Calculated properties

IrO2(110) contact to Sr2TiO4(001) | r2SCAN+rVV10 with HSE06 band edges (remark: this method failed a lab check: a barrier's change between two metals on one substrate) | Schottky barrier to the conduction band: 1.35 eV | Schottky barrier to the valence band: 2.18 eV
Ti5Al2C3(0001) contact to MgO(100) | r2SCAN+rVV10 with HSE06 band edges (remark: this method failed a lab check: a barrier's change between two metals on one substrate) | Schottky barrier to the conduction band: 2.21 eV | Schottky barrier to the valence band: 4.48 eV
ZrRu(110) contact to Zr3GeO8(101), coincidence cell 2 | r2SCAN+rVV10 with HSE06 band edges (remark: this method failed a lab check: a barrier's change between two metals on one substrate) | Schottky barrier to the conduction band: 1.22 eV | Schottky barrier to the valence band: 4.49 eV
HfIr3(100) contact to LaN(100) | r2SCAN+rVV10 with HSE06 band edges (remark: this method failed a lab check: a barrier's change between two metals on one substrate) | Schottky barrier to the conduction band: -0.499 eV | Schottky barrier to the valence band: 1.14 eV